Computed values

SnHgCuAgSe₄(110) surface (I4̄), Se-terminated, with AgHg beneath by r2SCAN+rVV10 => work function Φ 5.50 eV
VSnS₃ (Pnma) by r2SCAN+rVV10 => mean Bader charge on tin atoms 1.21 e, mean Bader charge on vanadium atoms 1.56 e, mean Bader charge on sulfur atoms -0.92 e
Sn₄FeMn (I4/mcm) by r2SCAN + SOC => magneto-crystalline anisotropy energy density K_MCA 0.40 MJ/m³, magnetic anisotropy ΔE 0.16 meV per magnetic atom
Rh₅Hf (Cmmm), +1.5% equibiaxial strain in (100) by DFT (r2SCAN) => DOS within ~0.2 eV of E_F 1.071 states/eV per atom, mean in-plane stress (negative in compression) 4.931 GPa
AlZn₄Pd₃La₂ (P4̄m2) by DFT (r2SCAN) => plasma frequency 4.25 eV, v_F,rms 4.98 ×10⁵ m/s, λ × ρ_0 14.7 ×10⁻¹⁶ Ω m², lowest plasma frequency ω_p 2.93 eV, maximum Drude plasma frequency 4.77 eV, ρλ product along the best axis 11.7 ×10⁻¹⁶ Ω m²
Sc₃C₂ (P3̄m1) by MACE-MPA-0 (machine-learned potential) => frequency of the lowest Γ-point optical mode (negative values denote imaginary frequencies) 131.8 cm⁻¹
InK₂CsCl₆ (R3), (0001)-plane biaxial strain: +2%, cell clamped out of plane by B3PW91 => calculated minimum direct energy gap 5.479 eV
VMnMgS₄ (Imm2), at a temperature of 600 K by DFT (r2SCAN) (remark: metallic, and in good metals electrons carry most of the heat; the lattice part leaves out scattering by electrons, so may be too high) => κ_L,a 2.6 W/mK, b-direction phonon thermal conductivity k_ph 2.4 W/mK, lattice thermal conductivity along the c axis 2.6 W/mK